Simulation summary

In2AlSb3 (I4/mmm, tetragonal); r²SCAN-L; volume of the conventional unit cell: 321.8 Å³; number of atoms in the cell: 12
CoTeO3 (Pnma, orthorhombic); MACE-MPA-0 (machine-learned potential) (remark: not the ground state); unit cell volume (Z = 4): 254.0 Å³; volume per atom: 12.70 Å³
Ni6InSn5 (R32, rhombohedral); r²SCAN+rVV10; unit cell volume (hexagonal axes, Z = 3): 606.4 Å³; volume per atom: 16.85 Å³
ε-Cu3Sn (Cmcm); r²SCAN; cell volume: 1122 Å³; number of formula units Z: 20
K3Cu8S8 (C2/m, monoclinic); r²SCAN+rVV10; volume of the conventional unit cell (Z = 2): 740.2 Å³
RbKPt2O4 (Amm2, orthorhombic); GGA-PBEsol; cell volume V: 332.4 Å³; number of formula units Z: 2; volume per atom: 20.78 Å³
Eu3(AsO4)2 (R-3m, rhombohedral); r²SCAN; volume of the unit cell (hexagonal axes): 539.8 Å³; number of atoms in the cell: 39; volume per atom: 13.84 Å³
YZrPSe (R3m); PET-MAD-S 1.6 (machine-learned potential); unit-cell volume (hexagonal axes): 258.0 Å³; number of formula units Z: 3
BaThN2 (P6_3/mmc, hexagonal); GGA-PBEsol; cell volume V: 152.6 Å³; number of formula units Z: 2
CdHgZn4S6 (P3m1, trigonal); GGA-PBEsol; unit cell volume (12 atoms): 252.5 Å³
Na4SbO5 (I4); r²SCAN; unit cell volume: 256.0 Å³; number of atoms in the cell: 20; volume per atom: 12.80 Å³
TiRu2Al3 (Pm, monoclinic); LDA; cell volume V (Z = 1): 85.45 Å³; volume per atom: 14.24 Å³
UMoO6 (P4/nmm, tetragonal); r²SCAN; unit cell volume (Z = 2): 393.3 Å³; volume per atom: 24.58 Å³
ThGeSe (I4/mmm, tetragonal); r²SCAN; unit cell volume (12 atoms): 291.0 Å³
Cd5STeSe3 (P1, triclinic); Stillinger-Weber (force field); unit cell volume: 282.5 Å³; number of atoms in the cell: 10; volume per atom: 28.25 Å³
Bi2MnTe4 (R-3m, rhombohedral); AM05; unit cell volume (hexagonal axes): 656.0 Å³; number of formula units Z: 3
AgNi4Sn (F-43m, cubic); GGA-PBEsol; cell volume V: 310.7 Å³; number of atoms in the cell: 24; volume per atom: 12.95 Å³
OsIr (P4/mmm); r²SCAN; cell volume V: 84.72 Å³; number of formula units Z: 3
ThFeCo4Si3 (P6_3/m, hexagonal); r²SCAN; unit-cell volume: 717.7 Å³; number of formula units Z: 6; volume per atom: 13.29 Å³
LaCdSbS (R-3m); GGA-PBEsol; unit cell volume (hexagonal axes): 665.6 Å³; number of atoms in the cell: 24
CeIrAl4Ga2 (P4/mmm); HSE; conventional cell volume: 145.8 Å³; number of formula units Z: 1
Ti4Al2CN (P-3m1, trigonal); GGA-PBEsol; cell volume V: 106.0 Å³; number of atoms in the cell: 8; volume per atom: 13.26 Å³
TlC19F5 (P3, trigonal); r²SCAN+rVV10; unit cell volume: 270.5 Å³; number of atoms in the cell: 25; volume per atom: 10.82 Å³
Cs3ClBr2 (P-6m2, hexagonal); PET-MAD-S 1.6 (machine-learned potential); unit cell volume (Z = 1): 278.3 Å³
SrCu2Sb2O4Se2 (I4/mmm, tetragonal); r²SCAN+rVV10; unit-cell volume (Z = 2): 371.1 Å³
Nb3Zn (Pm-3n, cubic); SevenNet-0 (machine-learned potential); unit cell volume (Z = 2): 138.1 Å³
Ir2C (Pnnm); HISS; unit cell volume (Z = 2): 70.20 Å³
SrPd5 (P6/mmm, hexagonal); PET-OMat-S (machine-learned potential); unit cell volume: 114.5 Å³; number of atoms in the cell: 6; volume per atom: 19.09 Å³
MoCr3Pd12 (P4/mmm, tetragonal); r²SCAN; volume of the unit cell (Z = 1): 237.3 Å³; volume per atom: 14.83 Å³
KSeO2H (P2_1/m, monoclinic); GGA-PBEsol; unit cell volume: 166.3 Å³; number of atoms in the cell: 10
HfTe (P4/nmm); r²SCAN+D3; unit cell volume (Z = 2): 98.44 Å³
Ba2Bi2O5 (P-3); r²SCAN+rVV10; unit cell volume: 1461 Å³; number of formula units Z: 6